Simulation summary

Crystal, Symmetry, Functional, Result
Mn2TaGe, Fm-3m, r2SCAN meta-GGA, unit cell volume 231.6 Å³; number of formula units Z 4
Pt, Fm-3m, EAM (force field), unit cell volume (4 atoms) 60.24 Å³
BaSiClF5, I4mm, PET-MAD-S 1.6+D3(BJ) (machine-learned potential), unit cell volume (16 atoms) 340.5 Å³; volume per atom 21.28 Å³
CuMg4O5, I4/mmm, r2SCAN meta-GGA, unit cell volume 185.8 Å³; number of formula units Z 2
C2H7ClN4O4Se, P-1, optPBE-vdW, unit cell volume (38 atoms) 425.9 Å³; volume per atom 11.21 Å³
β-BiKSe2, -, r2SCAN meta-GGA, "unit cell volume (hexagonal axes, 12 atoms) 366.5 Å³"
NiFe2Ti3P6O24, R3, r2SCAN+U, "unit cell volume (hexagonal axes, 108 atoms) 1311 Å³"
COSe, R3m, r2SCAN+D3(BJ), unit cell volume (hexagonal axes) 207.3 Å³; number of atoms in the cell 9; volume per atom 23.04 Å³